Simulation summary

With PET-OMAD-S (machine-learned potential), we obtain for CsCu4Se3 [P4/mmm] a volume of the unit cell (Z = 1) of 161.3 Å³.
With MACE-MPA-0 (machine-learned potential), we obtain for NaAg3Al2B2S8 [C2] a unit cell volume (32 atoms) of 617.1 Å³ and a volume per atom of 19.28 Å³.
With r2SCAN+rVV10, we obtain for γ′-Fe<sub>4</sub>N [Pm-3m] a unit cell volume (5 atoms) of 54.41 Å³.
Calculations on monoclinic HfSi<sub>2</sub>O<sub>6</sub> [C2] with DFT-r2SCAN yield a conventional cell volume of 272.6 Å³ and a number of formula units Z of 2.
With DFT-PBEsol, we obtain for orthorhombic Cs<sub>3</sub>V<sub>2</sub>CrF<sub>12</sub> [Amm2] a unit cell volume (36 atoms) of 619.0 Å³.
Calculations on monoclinic VAu [P2/m] with SevenNet-l3i5 (machine-learned potential) yield a cell volume V (Z = 3) of 94.79 Å³.
Calculations on trigonal BaSr<sub>3</sub>Mn<sub>4</sub>O<sub>12</sub> [P-3m1] with r2SCAN+U yield a cell volume V of 239.0 Å³ and a number of formula units Z of 1.
Calculations on tetragonal Au<sub>5</sub>PbGe [P4/mmm] with HSEsol yield a unit cell volume (7 atoms) of 134.3 Å³.